DFT results

When Sc3Zn4Ga2 in C2/m is calculated with r2SCAN meta-GGA (remark: metallic, and in good metals electrons carry most of the heat), the ratio of bulk to shear moduli (K/G) is 1.35, the longitudinal sound velocity is 5.56 km s⁻¹, the transverse sound velocity is 3.39 km s⁻¹, the mean sound velocity vm is 3.75 km s⁻¹, the Debye temperature is 432 K and the lower limit of lattice thermal conductivity is 1.0 W/(m·K).
We ran r2SCAN meta-GGA on monoclinic Gd2AlGe2 in No. 15 (remark: metallic, and in good metals electrons carry most of the heat) and found that its ratio of bulk to shear moduli (K/G) is 1.51, its longitudinal sound velocity is 4.55 km s⁻¹, its transverse sound velocity is 2.70 km s⁻¹, its mean sound velocity vm is 2.98 km s⁻¹, its Debye temperature is 319 K and its lower limit of lattice thermal conductivity is 0.71 W/(m·K).
We ran r2SCAN meta-GGA on scottyite (BaCu2Si2O7) and found that its ratio of bulk to shear moduli (K/G) is 2.18, its longitudinal sound velocity is 5.75 km s⁻¹, its transverse sound velocity is 3.07 km s⁻¹, its mean sound velocity vm is 3.43 km s⁻¹, its Debye temperature is 434 K and its lower limit of lattice thermal conductivity is 1.2 W/(m·K).
When rhombohedral SrZrP2 in No. 166 is calculated with r2SCAN meta-GGA (remark: metallic, and in good metals electrons carry most of the heat), the ratio of bulk to shear moduli (K/G) is 1.48, the longitudinal sound velocity is 5.97 km s⁻¹, the transverse sound velocity is 3.56 km s⁻¹, the mean sound velocity vm is 3.94 km s⁻¹, the Debye temperature is 412 K and the lower limit of lattice thermal conductivity is 0.90 W/(m·K).
We ran r2SCAN meta-GGA on tetragonal ordered Ta0.8Nb0.2Mn in No. 123 (remark: metallic, and in good metals electrons carry most of the heat) and found that its ratio of bulk to shear moduli (K/G) is 2.00, its longitudinal sound velocity is 5.69 km s⁻¹, its transverse sound velocity is 3.12 km s⁻¹, its mean sound velocity vm is 3.48 km s⁻¹, its Debye temperature is 428 K and its lower limit of lattice thermal conductivity is 1.1 W/(m·K).
When trigonal ordered Mg0.5Cd0.5S in No. 156 is calculated with r2SCAN meta-GGA, the ratio of bulk to shear moduli (K/G) is 3.22, the longitudinal sound velocity is 4.94 km s⁻¹, the transverse sound velocity is 2.31 km s⁻¹, the mean sound velocity vm is 2.61 km s⁻¹, the Debye temperature is 269 K and the lower limit of lattice thermal conductivity is 0.64 W/(m·K).
We ran r2SCAN meta-GGA on TmAgPb in P-62m (remark: metallic, and in good metals electrons carry most of the heat) and found that its ratio of bulk to shear moduli (K/G) is 2.17, its longitudinal sound velocity is 3.31 km s⁻¹, its transverse sound velocity is 1.77 km s⁻¹, its mean sound velocity vm is 1.98 km s⁻¹, its Debye temperature is 204 K and its lower limit of lattice thermal conductivity is 0.46 W/(m·K).
We ran r2SCAN meta-GGA on cubic Tb4FeGa6Ge6 in No. 229 (remark: metallic, and in good metals electrons carry most of the heat) and found that its ratio of bulk to shear moduli (K/G) is 2.08, its longitudinal sound velocity is 4.10 km s⁻¹, its transverse sound velocity is 2.22 km s⁻¹, its mean sound velocity vm is 2.47 km s⁻¹, its Debye temperature is 278 K and its lower limit of lattice thermal conductivity is 0.67 W/(m·K).
We ran r2SCAN meta-GGA on trigonal In2Ga7 in No. 162 (remark: metallic, and in good metals electrons carry most of the heat) and found that its ratio of bulk to shear moduli (K/G) is 3.90, its longitudinal sound velocity is 3.29 km s⁻¹, its transverse sound velocity is 1.44 km s⁻¹, its mean sound velocity vm is 1.62 km s⁻¹, its Debye temperature is 177 K and its lower limit of lattice thermal conductivity is 0.46 W/(m·K).
We ran r²SCAN+rVV10 on monoclinic C8H10CdClN5O2S2 in No. 4 and found that its ratio of bulk to shear moduli (K/G) is 2.17, its longitudinal sound velocity is 3.83 km s⁻¹, its transverse sound velocity is 2.04 km s⁻¹, its mean sound velocity vm is 2.28 km s⁻¹, its Debye temperature is 308 K and its lower limit of lattice thermal conductivity is 0.90 W/(m·K).
When cubic CuNi4Se8 in No. 216 is calculated with r2SCAN meta-GGA (remark: metallic, and in good metals electrons carry most of the heat), the ratio of bulk to shear moduli (K/G) is 2.57, the longitudinal sound velocity is 3.96 km s⁻¹, the transverse sound velocity is 2.00 km s⁻¹, the mean sound velocity vm is 2.24 km s⁻¹, the Debye temperature is 250 K and the lower limit of lattice thermal conductivity is 0.62 W/(m·K).
When monoclinic VNi4Ga in No. 12 is calculated with r2SCAN meta-GGA (remark: metallic, and in good metals electrons carry most of the heat), the ratio of bulk to shear moduli (K/G) is 2.67, the longitudinal sound velocity is 6.00 km s⁻¹, the transverse sound velocity is 3.00 km s⁻¹, the mean sound velocity vm is 3.37 km s⁻¹, the Debye temperature is 447 K and the lower limit of lattice thermal conductivity is 1.3 W/(m·K).
We ran r2SCAN meta-GGA on LaNiAsN in P4/nmm (remark: metallic, and in good metals electrons carry most of the heat) and found that its ratio of bulk to shear moduli (K/G) is 1.96, its longitudinal sound velocity is 5.58 km s⁻¹, its transverse sound velocity is 3.08 km s⁻¹, its mean sound velocity vm is 3.43 km s⁻¹, its Debye temperature is 405 K and its lower limit of lattice thermal conductivity is 1.0 W/(m·K).
When pyrochlore bismuth zirconate is calculated with r2SCAN meta-GGA, the ratio of bulk to shear moduli (K/G) is 2.17, the longitudinal sound velocity is 5.91 km s⁻¹, the transverse sound velocity is 3.16 km s⁻¹, the mean sound velocity vm is 3.53 km s⁻¹, the Debye temperature is 436 K and the lower limit of lattice thermal conductivity is 1.2 W/(m·K).
When orthorhombic BaLuCo4O7 in No. 33 is calculated with r²SCAN+U, the ratio of bulk to shear moduli (K/G) is 3.01, the longitudinal sound velocity is 5.40 km s⁻¹, the transverse sound velocity is 2.59 km s⁻¹, the mean sound velocity vm is 2.91 km s⁻¹, the Debye temperature is 365 K and the lower limit of lattice thermal conductivity is 1.0 W/(m·K).
We ran r2SCAN meta-GGA on tetragonal WFe5 in No. 123 (remark: metallic, and in good metals electrons carry most of the heat) and found that its ratio of bulk to shear moduli (K/G) is 2.79, its longitudinal sound velocity is 5.23 km s⁻¹, its transverse sound velocity is 2.58 km s⁻¹, its mean sound velocity vm is 2.89 km s⁻¹, its Debye temperature is 374 K and its lower limit of lattice thermal conductivity is 1.1 W/(m·K).